Computed values

Calculations on GaBN2 (space group Cm) with DFT (r2SCAN) yield a direction-averaged CLTE at 300 K of 4.287 ppm/°C, a thermodynamic Grüneisen parameter γth at 300 K of 1.207, a Cp at 300 K of 56.84 J/(mol K) and a S_298.15 of 41.12 J/(mol K).
Calculations on Mg14CoVO16 (space group P4/mmm, No. 123) with r2SCAN+U yield a S_vib(50 K) of 6 J/(mol K), a S_vib(100 K) of 48 J/(mol K), a S_vib(200 K) of 243 J/(mol K), a S_vib(298 K) of 451 J/(mol K), a S_vib(600 K) of 925 J/(mol K) and a S_vib(1000 K) of 1312 J/(mol K).
With DFT (r2SCAN), we obtain for full-Heusler Ni2HfSn a heat capacity at constant pressure (T = 300 K) of 100.8 J/(mol K), a gravimetric heat capacity (T = 300 K) of 0.243 J/g·K and an electronic heat capacity of 1.2 J/(mol K).
Calculations on SrCa2Pd7B2 (space group R-3m, No. 166) with DFT (r2SCAN) yield a ΔE_hull of 47 meV/atom, a crystal binding energy relative to isolated atoms of 4.55 eV per atom, a density of states at the Fermi level of 0.22 per eV per atom, a band-structure Sommerfeld coefficient γ_band of 6.2 mJ/(mol K²) and a ρ of 7.65 g/cm^3.
With PET-OMAD-S (machine-learned potential), we obtain for Ca2STe (space group R-3m, No. 166) a S_298.15 of 137.04 J/(mol K).
With PBEsol+DMFT, we obtain for NiCu5 (space group C2/m) a Sommerfeld coefficient γ of 7.782 mJ/(mol K²).
With DFT (r2SCAN), we obtain for La2Rh4Ga3Al (space group P-4m2) a ΔE_hull of 44 meV/atom, a crystal binding energy relative to isolated atoms of 5.08 eV per atom, a density of states at the Fermi level of 0.45 per eV per atom, a band-structure Sommerfeld coefficient γ_band of 10.6 mJ/(mol K²) and a ρ of 8.17 g/cm^3.
With PBEsol+DMFT, we obtain for Hf2Nb2C3N (space group Pmmm, No. 47) a Sommerfeld coefficient γ of 4.664 mJ/(mol K²).